Calculated properties

When CuCd2InS4 (Cm, monoclinic) is calculated with N12, the cell volume V is 364.9 Å³ and the number of atoms in the cell is 16.
When (NO)(BF4) (P2_12_12_1, orthorhombic) is calculated with r2SCAN+rVV10, the cell volume V is 314.4 Å³, the number of atoms in the cell is 28 and the volume per atom is 11.23 Å³.
When C4H9NO2S (P-1, triclinic) is calculated with rVV10 (remark: doubtful: the cell isn't fully relaxed), the cell volume V (34 atoms) is 292.6 Å³.
When NiAs-type SnCu (P6_3/mmc, hexagonal) is calculated with DFT (PBE), the cell volume V (4 atoms) is 79.44 Å³.
When rutile HfO2 (P42/mnm) is calculated with DFT (PBEsol), the cell volume V (6 atoms) is 74.88 Å³.
We ran PBE+U on NiCr2P2O10 (P2_1/c, monoclinic) and found that its cell volume V (Z = 2) is 340.8 Å³.
When KMgCuS2 (P2/c, monoclinic) is calculated with DFT (PBEsol), the cell volume V (Z = 2) is 229.7 Å³.
We ran r2SCAN meta-GGA on Bi2O5 (C2/c, monoclinic) and found that its cell volume V (28 atoms) is 379.2 Å³ and its volume per atom is 13.54 Å³.